Computed values

Cd3BiClI2 (Pm, #6) | AM05 | unit-cell volume (7 atoms): 262.2 Å³
beta-Mn2V2O7 (C2/m) | MACE-MPA-0 (machine-learned potential) | unit-cell volume: 297.2 Å³ | number of atoms in the cell: 22 | volume per atom: 13.51 Å³
ScTaO4 (I-4m2, #119) | r²SCAN | unit cell volume: 157.8 Å³ | number of atoms in the cell: 12 | volume per atom: 13.15 Å³
Hg8S6TeSe (Pm, #6) | r2SCAN+D4 | unit cell volume: 435.4 Å³ | number of formula units Z: 1
Ta4CuAgGa2 (Pm, #6) | GGA-PBEsol | unit cell volume: 130.2 Å³ | number of formula units Z: 1 | volume per atom: 16.28 Å³
Ba3Au2In7 (R-3m, #166) | PET-OMat-S (machine-learned potential) | unit cell volume (hexagonal axes): 1052 Å³ | number of formula units Z: 3
BaAgAuS2 (Cmme, #67) | PET-OMAD-S (machine-learned potential) | volume of the unit cell: 444.3 Å³ | number of atoms in the cell: 20
SbSBr (C2/m, #12) | HSE06+D3(BJ) | volume of the conventional unit cell: 305.8 Å³ | number of formula units Z: 4
ZnCdPbO3 (P4mm, #99) | rev-vdW-DF2 | unit cell volume (12 atoms): 196.7 Å³
delafossite PdCoO2 | AM05 | volume of the unit cell (hexagonal axes, 12 atoms): 120.7 Å³
TiMo3N4 (P-6m2) | PET-MAD-S 1.6 (machine-learned potential) | cell volume: 79.47 Å³ | number of formula units Z: 1 | volume per atom: 9.934 Å³
Ni (Fm-3m, #225) | GGA-PBE | volume of the conventional unit cell: 43.44 Å³ | number of atoms in the cell: 4
LaBiI2Cl (P-3m1) | r²SCAN | cell volume V (10 atoms): 404.4 Å³
In2GaSb3 (P3m1, #156) | GGA-PBE | volume of the conventional unit cell: 206.4 Å³ | number of atoms in the cell: 6
Ni2CoSn (Fm-3m, #225) | rSCAN | cell volume (Z = 4): 204.2 Å³
IrSi64 (R-3m, #166) | r²SCAN | cell volume (hexagonal axes): 3908 Å³ | number of atoms in the cell: 195
CsIrTe2 (P-3m1, #164) | HSE06 | volume of the unit cell (4 atoms): 123.5 Å³
CdZnTeSe (R3m, #160) | LDA | volume of the unit cell (hexagonal axes): 325.6 Å³ | number of formula units Z: 3
RbAlAsH (P6_3mc, #186) | vdW-DF3-opt1 | cell volume (8 atoms): 182.6 Å³
LuIrSi3 (I4mm, #107) | PET-OMat-S (machine-learned potential) | volume of the unit cell: 168.5 Å³ | number of atoms in the cell: 10
Ca2FeNi3P4 (P-4m2) | GGA-PBEsol (remark: not the ground state) | unit cell volume: 139.7 Å³ | number of atoms in the cell: 10
Si2Te3 (C2) | r²SCAN | cell volume V (20 atoms): 690.0 Å³
GaSF (P3m1, #156) | r2SCAN+D3(BJ) | cell volume V: 57.39 Å³ | number of atoms in the cell: 3
Nb2RuCo3 (R-3m, #166) | PET-OMat-S (machine-learned potential) | unit cell volume (hexagonal axes): 241.9 Å³ | number of formula units Z: 3